Computed values

When tetragonal LaPaV₂O₈ (lanthanum protactinium vanadium oxide) (space group I4̄, No. 82) is calculated with DFT (r2SCAN), the effective hole mass parallel to the ab plane is 3.7 m₀ and the c-axis hole effective mass is 27 m₀. When KMgZnBr5 (space group C2/c) is calculated with r2SCAN+rVV10, the m_h* at 9° from [101] is 1.1 m₀, the hole effective mass along the b axis is 4.7 m₀ and the m_h* at 13° from [101̄] is 8.0 m₀.